Computed values

Within r2SCAN+U+rVV10 shifted to the HSE06 gap, Fr4FeSbCl12 (space group P4/mmm, no. 123) is found to have a calculated onset energy in excess of the band gap Eg of 0.20 eV, an absorption threshold for vertical transitions at α = 10 μm⁻¹ of 3.67 eV, a direct absorption coefficient at 589 nm of 2.5 per μm and an ideal solar cell efficiency for a 0.5 μm thick absorber with direct absorption only of 17.6 %. Fe2Ti3P6O24Te (space group P1, no. 1) was studied in r2SCAN+U shifted to the HSE06 gap, where its calculated onset energy in excess of the band gap Eg equals 0.01 eV, its absorption threshold for vertical transitions at α = 10 μm⁻¹ equals 1.84 eV, its direct absorption coefficient at 589 nm equals 0.016 per μm and its ideal solar cell efficiency for a 0.5 μm thick absorber with direct absorption only equals 12.0 %.